DFT results

FeBr3 (R-3) by r2SCAN+U+rVV10 -> vibrational free energy (50 K) 23 meV/atom, vibrational free energy (100 K) 17 meV/atom, vibrational free energy (200 K) -9 meV/atom, vibrational free energy (298 K) -46 meV/atom, vibrational free energy (600 K) -202 meV/atom, vibrational free energy (1000 K) -470 meV/atom
C13H22O (#4) by r2SCAN+rVV10 -> mean Bader charge (C) 0.08 e, mean Bader charge (H) 0.01 e, mean Bader charge (O) -1.23 e